Computed values

* CeCu6O8Br (space group Fm-3m): r²SCAN mean Bader basin volume (Ce) 14.3 Å³, mean Bader basin volume (Cu) 10.6 Å³, mean Bader basin volume (O) 11.2 Å³, mean Bader basin volume (Br) 32.2 Å³
* Sc6Sb3AsSe2 (space group C2/m): r²SCAN mean Bader basin volume (Sc) 11.8 Å³, mean Bader basin volume (Sb) 36.6 Å³, mean Bader basin volume (As) 31.9 Å³, mean Bader basin volume (Se) 30.9 Å³
* Co-Ni-Ir compound CoNiIr$_{2}$ (space group I$\bar{4}$m2): r²SCAN mean Bader basin volume (Co) 9.5 Å³, mean Bader basin volume (Ni) 9.8 Å³, mean Bader basin volume (Ir) 15.4 Å³
* Pd-Cu-Ga compound Pd$_{3}$CuGa (space group Cmcm): r²SCAN mean Bader basin volume (Pd) 15.9 Å³, mean Bader basin volume (Cu) 10.8 Å³, mean Bader basin volume (Ga) 11.2 Å³